DFT results

Crystal & Space group & Case & Theory & Result & lab value \\
\hline
La2NH & R-3m & - & r²SCAN & density 6.58 g/cm³; energy above competing phases 20 meV/atom; cohesive energy 4.79 eV/atom; states at Fermi level 0.45 per eV per atom & - \\
PdSn3 & Cmce & - & r²SCAN & density 8.36 g/cm³; energy above competing phases 50 meV/atom; cohesive energy 3.67 eV/atom; states at Fermi level 0.38 per eV per atom & - \\
hexagonal Pt$_3$Y$_5$ & P6$_3$/mcm & - & r²SCAN & density 8.94 g/cm³; energy above competing phases 39 meV/atom; cohesive energy 5.75 eV/atom; states at Fermi level 0.90 per eV per atom & - \\
monoclinic Pb$_2$CsO$_4$ & P2/m & no spin & r²SCAN & density 6.82 g/cm³; cohesive energy 3.64 eV/atom; states at Fermi level 0.21 per eV per atom & - \\
Rb2Ba4O & C222 & - & r2SCAN+rVV10 & density 2.70 g/cm³; energy above competing phases 41 meV/atom; cohesive energy 2.68 eV/atom; states at Fermi level 0.74 per eV per atom & - \\
tetragonal CrFeCu$_2$S$_4$ & I-42m & - & r²SCAN & density 4.17 g/cm³; energy above competing phases 114 meV/atom; cohesive energy 4.01 eV/atom; states at Fermi level 0.45 per eV per atom & - \\
orthorhombic Sn$_2$Th & Cmcm & - & r²SCAN & density 9.08 g/cm³; energy above competing phases -52 meV/atom; cohesive energy 4.70 eV/atom; states at Fermi level 0.33 per eV per atom & - \\
CsSrGaH6 & F-43m & - & r2SCAN+rVV10 & density 3.31 g/cm³; energy above competing phases 246 meV/atom; cohesive energy 2.37 eV/atom & - \\
ZrV2 & P63/mmc & no spin & r²SCAN & density 6.51 g/cm³; cohesive energy 4.95 eV/atom; states at Fermi level 1.67 per eV per atom & ZrV2 (Fd-3m): density = 6.4 g/cm³ \\
cubic IrCaBa$_2$O$_6$ & Fm-3m & - & r2SCAN+rVV10 & density 6.91 g/cm³; energy above competing phases -97 meV/atom; cohesive energy 5.59 eV/atom & - \\
OsB2 & P63/mmc & - & HSE06+D3 & density 13.45 g/cm³; energy above competing phases 22 meV/atom & OsB2 (orthorhombic, Pmmn): density = 12.83 g/cm³ (theoretical density) \\
tetragonal MnCuLa$_2$O$_6$ & I4/m & - & r²SCAN & density 7.05 g/cm³; cohesive energy 5.90 eV/atom; states at Fermi level 0.08 per eV per atom & - \\